Computed values

formula & symmetry & functional & computed minimum direct band gap with spin-orbit coupling [eV] \\
\hline
monoclinic TlBaClF4 & C2/m, No. 12 & DFT (r2SCAN) & 3.48 \\
Rb3KTl2Cl6 & C2/m & r2SCAN+rVV10 & 4.07 \\
cubic RbK2BiSe3 & P2_13, No. 198 & r2SCAN+rVV10 & 2.16 \\
monoclinic C4H10INO & P2_1/c, No. 14 & r2SCAN+rVV10 & 4.74 \\